{"formula": "Ge1 Pd2 Sc2", "sg": "C2/c", "xc": "DFT-r2SCAN", "cell volume V (20 atoms) [Å³]": 352.8, "volume per atom [Å³]": 17.64}
{"formula": "C1 Hf1", "sg": "P6_3mc", "xc": "DFT-PBEsol", "unit-cell volume (Z = 4) [Å³]": 114.5}
{"formula": "orthorhombic CaVO3", "sg": "Pnma", "xc": "r2SCAN+U", "unit cell volume (20 atoms) [Å³]": 215.4}
{"formula": "Ag2 S4 Si1 Sr1", "sg": "I222", "xc": "DFT-r2SCAN", "volume of the unit cell [Å³]": 351.8, "number of formula units Z": 2}